Calculated properties

We ran r2SCAN+D4 on Ge4Se3S (P-1, no. 2) and found that its net magnetic moment is 0.00 μB per formula unit.

We ran r²SCAN on CoBe3 (Fm-3m) (remark: the magnetic order is undecided) and found that its total magnetic moment is 0.00 μB per formula unit.